Computed values

We ran r2SCAN+U on alpha-quartz-type FePO4 [P3121] (at 300 K) and found that its frequency below which heat is carried in 100 nm grains (50%) is 55 cm-1.
We ran r2SCAN on orthorhombic BaGeOF$_{4}$ [Pbcm] (at T = 600 K) and found that its frequency below which heat is carried in 100 nm grains (50%) is 62 cm-1 and its frequency below which heat is carried in 100 nm grains (90%) is 519 cm-1.
We ran r2SCAN+rVV10 on tetragonal Ca$_{3}$SnTe$_{4}$ [P4/mmm] (at T = 300 K) and found that its frequency below which heat is carried in 100 nm grains (50%) is 61 cm-1 and its frequency below which heat is carried in 100 nm grains (90%) is 100 cm-1.
We ran r2SCAN on orthorhombic AgMnCrS$_{4}$ [Imma] (at T = 300 K) and found that its frequency below which heat is carried in 100 nm grains (50%) is 64 cm-1 and its frequency below which heat is carried in 100 nm grains (90%) is 187 cm-1.
We ran r2SCAN+rVV10 on PtP2O6F2 [P-3] (at 600 K) and found that its frequency below which heat is carried in 100 nm grains (50%) is 63 cm-1 and its frequency below which heat is carried in 100 nm grains (90%) is 209 cm-1.
We ran r2SCAN+U on rhombohedral MgNi$_{4}$O$_{8}$ [R$\bar{3}$m] (at T = 300 K) and found that its frequency below which heat is carried in 100 nm grains (50%) is 131 cm-1 and its frequency below which heat is carried in 100 nm grains (90%) is 339 cm-1.
When rhombohedral CuMn$_{3}$Sn$_{2}$S$_{8}$ [R3m] (at T = 300 K) is calculated with r2SCAN, the frequency below which heat is carried in 100 nm grains (50%) is 52 cm-1 and the frequency below which heat is carried in 100 nm grains (90%) is 123 cm-1.
We ran r2SCAN+rVV10 on orthorhombic Ba$_{2}$SnSb$_{2}$ [Cmc2$_{1}$] (at T = 300 K) and found that its frequency below which heat is carried in 100 nm grains (50%) is 36 cm-1 and its frequency below which heat is carried in 100 nm grains (90%) is 79 cm-1.
When tetragonal PtAlO$_{4}$ [I4$_{1}$md] (at T = 300 K) is calculated with r2SCAN, the frequency below which heat is carried in 100 nm grains (50%) is 120 cm-1 and the frequency below which heat is carried in 100 nm grains (90%) is 260 cm-1.
When Pd7Se4 [P21212] (at 300 K) is calculated with r2SCAN, the frequency below which heat is carried in 100 nm grains (50%) is 41 cm-1 and the frequency below which heat is carried in 100 nm grains (90%) is 126 cm-1.
We ran r2SCAN on hexagonal BeO [P6$_{3}$/m] (at T = 300 K) and found that its frequency below which heat is carried in 100 nm grains (50%) is 243 cm-1 and its frequency below which heat is carried in 100 nm grains (90%) is 522 cm-1.
We ran r2SCAN+rVV10 on CsHoCdTe3 [Cmcm] (at 300 K) and found that its frequency below which heat is carried in 100 nm grains (50%) is 34 cm-1 and its frequency below which heat is carried in 100 nm grains (90%) is 87 cm-1.
We ran r2SCAN+rVV10 on monoclinic Rb$_{2}$SiS$_{3}$ [C2/m] (at T = 300 K) and found that its frequency below which heat is carried in 100 nm grains (50%) is 37 cm-1 and its frequency below which heat is carried in 100 nm grains (90%) is 112 cm-1.
When monoclinic WCdSr2O6 (calculated at 300 K) is calculated with r2SCAN, the frequency below which heat is carried in 100 nm grains (50%) is 62 cm-1 and the frequency below which heat is carried in 100 nm grains (90%) is 252 cm-1.
We ran r2SCAN on Nb2Co2GaSb [I-42d] (at 600 K) and found that its frequency below which heat is carried in 100 nm grains (50%) is 107 cm-1 and its frequency below which heat is carried in 100 nm grains (90%) is 194 cm-1.
When MgAsS3 [C2/m] (at 600 K) is calculated with r2SCAN+rVV10, the frequency below which heat is carried in 100 nm grains (50%) is 60 cm-1 and the frequency below which heat is carried in 100 nm grains (90%) is 151 cm-1.
When Cu2MgGeSe4 [I-42m] (at 300 K) is calculated with r2SCAN, the frequency below which heat is carried in 100 nm grains (50%) is 44 cm-1 and the frequency below which heat is carried in 100 nm grains (90%) is 101 cm-1.
When rhombohedral BaNb$_{2}$O$_{3}$(PO$_{4}$)$_{2}$ [R$\bar{3}$c] (at T = 300 K) is calculated with r2SCAN, the frequency below which heat is carried in 100 nm grains (50%) is 84 cm-1 and the frequency below which heat is carried in 100 nm grains (90%) is 418 cm-1.
When tetragonal CaHfV$_{2}$O$_{8}$ [I$\bar{4}$m2] (at T = 300 K) is calculated with r2SCAN, the frequency below which heat is carried in 100 nm grains (50%) is 79 cm-1 and the frequency below which heat is carried in 100 nm grains (90%) is 285 cm-1.
When rhombohedral Ba$_{4}$Ir$_{3}$TaO$_{12}$ [R$\bar{3}$m] (at T = 600 K) is calculated with r2SCAN, the frequency below which heat is carried in 100 nm grains (50%) is 70 cm-1 and the frequency below which heat is carried in 100 nm grains (90%) is 290 cm-1.
When tetragonal Al$_{2}$BiP [I$\bar{4}$2d] (at T = 600 K) is calculated with r2SCAN+rVV10, the frequency below which heat is carried in 100 nm grains (50%) is 49 cm-1 and the frequency below which heat is carried in 100 nm grains (90%) is 167 cm-1.
We ran r2SCAN+rVV10 on Sr2Ca2BiSbO [I4mm] (at 600 K) and found that its frequency below which heat is carried in 100 nm grains (50%) is 54 cm-1 and its frequency below which heat is carried in 100 nm grains (90%) is 214 cm-1.
When orthorhombic RbLiHfS$_{3}$ [Cmcm] (at T = 300 K) is calculated with r2SCAN, the frequency below which heat is carried in 100 nm grains (50%) is 60 cm-1 and the frequency below which heat is carried in 100 nm grains (90%) is 188 cm-1.
When calcium manganese diphosphate (CaMnP2O7) [P-1] (calculated at 600 K) is calculated with r2SCAN+U, the frequency below which heat is carried in 100 nm grains (50%) is 82 cm-1 and the frequency below which heat is carried in 100 nm grains (90%) is 559 cm-1.
We ran r2SCAN on monoclinic Ho$_{2}$HgO$_{4}$ [C2/m] (at T = 300 K) and found that its frequency below which heat is carried in 100 nm grains (50%) is 65 cm-1 and its frequency below which heat is carried in 100 nm grains (90%) is 180 cm-1.
When orthorhombic Ca$_{2}$Al$_{2}$O$_{5}$ [Fmmm] (at T = 300 K) is calculated with r2SCAN, the frequency below which heat is carried in 100 nm grains (50%) is 108 cm-1 and the frequency below which heat is carried in 100 nm grains (90%) is 522 cm-1.
When Mg3ZnV8O16 [C2] (at 300 K) is calculated with r2SCAN+U, the frequency below which heat is carried in 100 nm grains (50%) is 101 cm-1 and the frequency below which heat is carried in 100 nm grains (90%) is 226 cm-1.
When monoclinic CaWO$_{4}$ [P2/c] (at T = 300 K) is calculated with r2SCAN, the frequency below which heat is carried in 100 nm grains (50%) is 75 cm-1 and the frequency below which heat is carried in 100 nm grains (90%) is 350 cm-1.
We ran r2SCAN on monoclinic MnCr$_{2}$Se$_{3}$S [Cm] (at T = 600 K) and found that its frequency below which heat is carried in 100 nm grains (50%) is 69 cm-1 and its frequency below which heat is carried in 100 nm grains (90%) is 138 cm-1.
When trigonal AgScTe$_{2}$ [P$\bar{3}$m1] (at T = 300 K) is calculated with r2SCAN+rVV10, the frequency below which heat is carried in 100 nm grains (50%) is 74 cm-1 and the frequency below which heat is carried in 100 nm grains (90%) is 198 cm-1.
We ran r2SCAN+rVV10 on monoclinic BiAlS$_{3}$ [P2$_{1}$/c] (at T = 300 K) and found that its frequency below which heat is carried in 100 nm grains (50%) is 36 cm-1 and its frequency below which heat is carried in 100 nm grains (90%) is 192 cm-1.
When monoclinic PbTi$_{2}$O$_{6}$ [C2/m] (at T = 300 K) is calculated with r2SCAN, the frequency below which heat is carried in 100 nm grains (50%) is 106 cm-1 and the frequency below which heat is carried in 100 nm grains (90%) is 400 cm-1.